| Formula | Space group | System | Method | Conduction band minimum below the vacuum level [eV] |
|---|---|---|---|---|
| Ba2SrSnSe4 | P2/m, monoclinic | (10-1)-oriented surface, top layer BaSnSe2, then Se, from the bulk band edges | r2SCAN+rVV10 | 2.73 |